compound & space group & theory & enthalpy of formation [eV per atom] \\
\hline
filled skutterudite EuGe12Pt4 & - & r2SCAN & -0.37 \\
Tl2SnBr6 & I4/m & r2SCAN+rVV10 & -0.90 \\
CsLaO12P4 & P2_1, monoclinic & SCAN & -2.71 \\
BiCu2La5 & I4/mcm, tetragonal & r2SCAN & -0.39 \\